[r²SCAN+rVV10] Sc3Se4 (Cmmm): magnetic moment = 0.00 μB per formula unit
[HSE06+D3] Sn8(SCN)7(SeCN)F8 (Cm): magnetic moment = 0.00 μB per formula unit
[DFT (r2SCAN)] EuBe13 (Fm-3c): net magnetic moment = 7.03 μB/formula unit
[hybrid DFT (HSE06)] NdScAs (I4/mmm) (remark: another spin order may be lower): total magnetic moment per formula unit = 4.85 μB
[DFT (r2SCAN)] HgAl2GeSb4 (I-4): M_tot = 0.00 μB per formula unit
[DFT (r2SCAN)] Mn7W2N9 (C2) (remark: the magnetic order is undecided): total spin moment per formula unit = 0.00 μB
[r²SCAN+rVV10] Be3N2 (P-4m2): magnetic moment per formula unit = 0.00 μB
[r²SCAN+U] Nb3V3O8 (P2_1/m): total magnetic moment per formula unit = 0.00 μB
[DFT (PBE)] MnNi2Cu2 (I4/mmm) (remark: other calculations of this phase find no net moment): net moment m per formula unit = 3.90 Bohr magnetons
[vdW-DF-C09] PbCrF6 (R-3) (remark: another spin order may be lower): total spin moment = 2.0 μB/formula unit
[PBE+U] RbCd3CoF9 (Cc) (remark: another spin order may be lower): total magnetic moment per formula unit = 3.00 μB
[DFT (PBEsol)] Ca2ZrVO6 (P4/mmm) (remark: doubtful; another spin order may be lower): total magnetic moment = 0.72 μB per formula unit
[r²SCAN+rVV10] Tl2BaCl4 (P4/mmm): magnetic moment per formula unit = 0.00 μB
[DFT (r2SCAN)] LaFe2CAs (Cmcm): total magnetic moment = 0.00 μB per formula unit
[DFT (r2SCAN)] Zn2TeS (I-42d): net moment m per formula unit = 0.00 Bohr magnetons
[DFT (r2SCAN)] Ra2AcRuO6 (R-3): magnetic moment per formula unit = 0.00 μB
[DFT (r2SCAN)] K2Na2Ta3WO12 (R3m): magnetic moment = 0.00 μB/formula unit
[DFT (r2SCAN)] SrSc2O4 (Cmcm): magnetic moment = 0.00 μB per formula unit
[r²SCAN+U] LaNiInRuO6 (Pc): magnetic moment = 0.00 μB per formula unit
[DFT (r2SCAN)] TlLuS2 (P-3m1): magnetic moment = 0.00 μB/formula unit
[DFT (r2SCAN)] Lu3GaZr2F20 (Pmn2_1): total magnetic moment = 0.00 μB/formula unit
[DFT (r2SCAN)] UNiAs (P6_3/mmc): net moment m per formula unit = 0.00 Bohr magnetons
[r²SCAN+D3(BJ)] Ti2VS2Se4 (P3m1) (remark: another spin order may be lower): magnetic moment = 1.04 μB/formula unit
[hybrid DFT (HSE06)] Co2Fe5Pd (Imm2) (remark: another spin order may be lower): net magnetic moment = 19.21 μB per formula unit